Calculated properties

Crystal & Symmetry & Theory & Remark & Bulk over shear modulus & Longitudinal sound speed [km/s] & Transverse sound speed [km/s] & Mean sound speed [km/s] & Debye temperature [K] & Minimum lattice thermal conductivity [W/(m K)] \\
\hline
rhombohedral Sr$_{2}$Ca$_{2}$Pt$_{3}$ & R-3m & DFT (r2SCAN) & metallic, and in good metals electrons carry most of the heat & 2.09 & 3.23 & 1.74 & 1.95 & 196 & 0.43 \\
orthorhombic Ba$_{2}$PdF$_{6}$ & Cmce & DFT (r2SCAN) & - & 3.66 & 4.05 & 1.81 & 2.04 & 231 & 0.62 \\
trigonal Pd$_{3}$As$_{2}$S$_{8}$ & P-3m1 & r2SCAN+rVV10 & - & 1.86 & 3.02 & 1.69 & 1.88 & 195 & 0.43 \\
monoclinic CsCrBr$_{3}$ & C2/c & r2SCAN+U+rVV10 & - & 2.20 & 2.53 & 1.34 & 1.50 & 141 & 0.29 \\